We ran DFT (r2SCAN) on HfTe (space group P-6m2) and found that its cell volume V is 46.88 Å³, its number of formula units Z is 1 and its volume per atom is 23.44 Å³.

When AgHg₂AlSe₄ (space group I-42m) is calculated with DFT (r2SCAN), the volume of the unit cell (Z = 2) is 432.1 Å³.

We ran DFT (r2SCAN) on lutetium monosilicide (LuSi) (space group Cmcm) and found that its cell volume (Z = 4) is 158.6 Å³.

When Ga4Al4NP7 (space group Cm) is calculated with DFT (PBE), the volume of the unit cell is 625.5 Å³ and the number of atoms in the cell is 32.